Calculated properties

## La$_8$CoPdPt$_2$ [P2/m]
r²SCAN results
occupation n_5d per La atom: 2.2
normalized first moment of the occupied La 5d projected density of states about E$_F$: -1.73 eV
occupation n_4f per La atom: 0.2
normalized first moment of the occupied La 4f projected density of states about E$_F$: -2.01 eV
occupation n_3d per Co atom: 7.9
normalized first moment of the occupied Co 3d projected density of states about E$_F$: -1.86 eV

## NiHfF6 [Fm-3m]
r2SCAN+U results
occupation n_3d per Ni atom: 8.1
nickel 3d band centre (filled states only, valence band top at zero): -1.28 eV
occupation n_5d per Hf atom: 1.4
hafnium 5d band centre (filled states only, valence band top at zero): -3.69 eV
occupation n_2p per F atom: 5.6
fluorine 2p band centre (filled states only, valence band top at zero): -2.81 eV

## Sc$_2$O$_2$Se [P-3m1]
r²SCAN results
occupation n_3d per Sc atom: 1.3
scandium 3d band centre (filled states only, valence band top at zero): -4.15 eV
occupation n_2p per O atom: 5.0
oxygen 2p band centre (filled states only, valence band top at zero): -4.53 eV
occupation n_4p per Se atom: 4.8
selenium 4p band centre (filled states only, valence band top at zero): -2.55 eV

## C$_{10}$H$_8$CdCl$_4$N$_2$ [P2$_1$/c]
r2SCAN+rVV10 results
occupation n_2p per N atom: 3.6
nitrogen 2p band centre (filled states only, valence band top at zero): -3.93 eV
occupation n_1s per H atom: 0.7
hydrogen 1s band centre (filled states only, valence band top at zero): -5.67 eV
occupation n_4d per Cd atom: 10
cadmium 4d band centre (filled states only, valence band top at zero): -6.23 eV

## C$_{17}$H$_{13}$NOS$_2$ [P-1]
r2SCAN+rVV10 results
occupation n_2p per N atom: 3.1
nitrogen 2p band centre (filled states only, valence band top at zero): -6.19 eV
occupation n_3p per S atom: 4.0
sulfur 3p band centre (filled states only, valence band top at zero): -2.57 eV

## C$_{15}$H$_{15}$N$_5$O$_2$ [P-1]
r2SCAN+rVV10 results
occupation n_2p per N atom: 3.0
nitrogen 2p band centre (filled states only, valence band top at zero): -5.81 eV

## AgCu$_5$S$_4$ [Pmmn]
r²SCAN results
occupation n_4d per Ag atom: 9.8
normalized first moment of the occupied Ag 4d projected density of states about E$_F$: -3.98 eV
occupation n_3d per Cu atom: 9.6
normalized first moment of the occupied Cu 3d projected density of states about E$_F$: -2.61 eV
occupation n_3p per S atom: 4.9
normalized first moment of the occupied S 3p projected density of states about E$_F$: -4.01 eV

## La$_4$AuGe [Pnma]
r²SCAN results
occupation n_4s per Ge atom: 1.4
normalized first moment of the occupied Ge 4s projected density of states about E$_F$: -7.93 eV
occupation n_4p per Ge atom: 2.9
normalized first moment of the occupied Ge 4p projected density of states about E$_F$: -1.82 eV